[PET-MAD-S 1.6 (machine-learned potential)] Hf6PtSe2 (P-62m): lowest q = 0 optical phonon frequency ν_opt (minus sign if imaginary) = 62.48 cm^-1
[r2SCAN+rVV10] alpha-MgCl2 (R-3m): average on-site harmonic force constant for magnesium = 99 N/m, average on-site harmonic force constant for chlorine = 80 N/m